Simulation summary

Compound & Symmetry & Case & Functional & Result \\
\hline
CaPdAl$_{3}$ intermetallic & Pnma, No. 62 & - & r²SCAN & real part ε$_{1}$ of the complex permittivity for 633 nm light -3.7; imaginary dielectric function ε$_{2}$(633 nm) 21 \\
TaNbSn & I4mm & - & r2SCAN+SOC & D(E) averaged from about 0.2 eV below to about 0.2 eV above E$_{F}$ 0.414 states/eV per atom; average Fermi velocity 4.697 10⁵ m/s \\
Co$_{2}$PdTa$_{4}$Se$_{12}$ (cobalt palladium tantalum selenide) & C2/m, No. 12 & (20-1) slab, spin-unpolarized & r2SCAN+rVV10 & work function Φ 5.3 eV \\
Hf$_{2}$ZnNi$_{3}$Al$_{2}$ intermetallic & P-4m2, No. 115 & - & r²SCAN & formation energy per atom -0.5 eV/atom \\
Y2GeS & I41/amd & - & r²SCAN & ε$_{2}$^inter(3 eV) 8.6; ε$_{2}$^inter(5 eV) 7.6 \\
CaS(100) [Fm-3m]/Ba$_{3}$As$_{2}$O$_{8}$(01-12) [R-3m] interface & - & - & r2SCAN+rVV10 with HSE06 band edges & valence band lineup (film measured from the substrate) 2.89 eV; conduction band lineup (film measured from the substrate) 0.02 eV \\
AgCrTiS$_{4}$ (silver chromium titanium sulfide) & P2, No. 3 & - & r²SCAN & T$_{N}$ 47 K; magnetic transition temperature (MFA) 73 K; Curie-Weiss temperature θ$_{CW}$ 31 K; magnon bandwidth 17 meV; max. magnon speed 3.5 km s⁻¹; lowest spin-wave speed c$_{min}$ 1.8 km s⁻¹ \\
Sr$_{4}$SbAsO & I4mm, No. 107 & point defect Vac$_{As}$ & HSE06 & (3+/2+) triple donor level above the valence band 0.13 eV; (3+/2+) triple donor level below the conduction band 1.61 eV; (2+/1+) double donor level above the valence band 0.89 eV; (2+/1+) double donor level below the conduction band 0.85 eV; (1+/0) donor level above the valence band 1.73 eV; (1+/0) donor level below the conduction band 0.01 eV \\
NaBa$_{2}$O (sodium barium oxide) & Cmme, No. 67 & wavelength: 555, thickness: 200 & PBEsol & red–green coordinate a* -3; b* value 26; C* 26; planar-surface α$_{s}$ 47 %; visible light transmittance of a film 200 nm thick 0.00 %; hyperbolic window width ΔE 0.00 eV \\
Pt$_{4}$Cu$_{3}$Ag$_{2}$ intermetallic & Imm2, No. 44 & - & PBEsol & cell volume per atom 14 Å^3/atom \\
LaCu$_{4}$Al intermetallic & Cmmm, No. 65 & - & r²SCAN & spectral reflectance R(λ) at 450 nm 46 %; spectral reflectance R(λ) at 550 nm 54 %; spectral reflectance R(λ) at 633 nm 69 %; spectral reflectance R(λ) at 650 nm 71 % \\
Cr3Si-type Mo$_{3}$Al & - & - & r²SCAN & phonon energy at 50% accumulation of the 77 K electrical resistivity 23 meV \\